Calculated properties

HSE06 predicts that double perovskite NiMnIn$_2$O$_6$ has a calculated minimum vertical gap between the valence and conduction bands of 2.90 eV. r2SCAN predicts that FePd$_9$Sn$_2$ [P4/mmm, No. 123] has an average volume per atom of 15 A^3/atom.